Calculated properties

Al1 Sb1 (#216), point defect Te_Sb
functional: r2SCAN+rVV10 with HSE06 band edges
remark: further charges may be stable
charge-state transition level (1−/1+) referenced to the VBM: 1.64 eV
charge-state transition level (1−/1+) under the CBM: 0.12 eV

W5Mo3 (Pm)
functional: EAM (force field)
lowest zone-center optical phonon frequency (negative if imaginary): 116.5 cm^-1

K2 O12 Rh1 Te3 (#166)
functional: r2SCAN meta-GGA
per-atom electron population of the occupied Te(5p) states: 1.2
mean energy of the filled tellurium 5p states measured from the valence band edge: -6.90 eV
per-atom electron population of the occupied O(2p) states: 4.9
mean energy of the filled oxygen 2p states measured from the valence band edge: -3.66 eV

O as an interstitial at the interface of NiSi0.5Ge0.5(010) on Si0.5Ge0.5(001), 1.62×10¹⁴ per cm²
functional: HSE06 hybrid DFT
remark: another sort of site lies lower; an idealized interface; the same calculation in r2SCAN failed its lab check
ΔE (interstitial in Si0.5Ge0.5 interior minus main interface site): 0.35 eV
ΔE (main interface site → interfacial interstitial site): 0.00 eV
ΔE (interstitial in NiSi0.5Ge0.5 interior minus main interface site): 3.02 eV

KC6O3NH2Cl2 (#2), n-type carriers
functional: r2SCAN + spin-orbit coupling
remark: The undoped crystal's own electrons and holes change the coefficient by 10 μV/K or more up to 10¹⁸ per cm³ at 900 K, and the second set's often at heavier doping and lower temperature too. Those values hang on the gap, and on giving electrons and holes the same relaxation time. r2SCAN usually makes a gap too narrow. HSE06 gives these bands a gap of 2.19 eV; The electrons are so heavy that they may hop rather than move in bands, which the calculation assumes
maximum S²σ/τ at 300 K: 2.9 ×10¹⁰ W/(m K² s)
maximum S²σ/τ at 600 K: 2.5 ×10¹⁰ W/(m K² s)
maximum S²σ/τ at 900 K: 1.9 ×10¹⁰ W/(m K² s)

K2SiF6(111) on top of LaInO3(110), coincidence cell 2
functional: r2SCAN+rVV10
interface separation energy: 0.601 J/m²
shortest interatomic distance across the interface: 2.58 Å
interfacial dipole energy: -0.258 eV

Ho1 Ni1 Si2 (#63)
functional: r2SCAN meta-GGA
energy below which phonons contribute half of the electrical resistivity at 77 K: 14 meV

Dy1 K2 Pm1 S4 (#10)
functional: r2SCAN+rVV10 shifted to the HSE06 gap
refractive index at 589 nm normal to the ab plane: 2.18
index of refraction for b-polarized light (589 nm): 2.32
real part of the refractive index for E ∥ a at 589 nm: 2.32